GaFe3O6 in R-3m by r²SCAN+U -> cell volume (hexagonal axes, Z = 3) 318.6 Å³, volume per atom 10.62 Å³
ordered Hf0.5Ti0.5SiO4 in I-4m2 by PBEsol -> cell volume 246.0 Å³, number of atoms in the cell 24
Al2GaAs2Sb in P3m1 by LDA -> cell volume 145.6 Å³, number of atoms in the cell 6
HfSe2 in R-3m by PET-OMat-S+D3(BJ) (machine-learned potential) -> cell volume (hexagonal axes, 9 atoms) 224.5 Å³, volume per atom 24.95 Å³
BiAg2PO6 in R3 by MACE-MPA-0 (machine-learned potential) -> cell volume (hexagonal axes) 403.4 Å³, number of formula units Z 3
orthorhombic BaBr2 by revPBE -> cell volume (Z = 4) 458.2 Å³, volume per atom 38.18 Å³
ordered SnS0.5Te0.5 in R-3m by PBE -> cell volume (hexagonal axes, 12 atoms) 342.6 Å³
ordered Ga0.5Al0.25In0.25As0.75Sb0.25 in Cm by r2SCAN -> cell volume (16 atoms) 410.9 Å³
In2Zn2S5 in R3m by BEEF-vdW -> cell volume (hexagonal axes, 27 atoms) 626.1 Å³, volume per atom 23.19 Å³
Cu4Sn7S16 in R3m by HSE06 -> cell volume (hexagonal axes, 81 atoms) 1737 Å³
AlYAg2 in Fm-3m by HSE03 -> cell volume 318.0 Å³, number of atoms in the cell 16
HgCdSe2 in P3m1 by SevenNet-0 (machine-learned potential) -> cell volume 487.2 Å³, number of formula units Z 4, volume per atom 30.45 Å³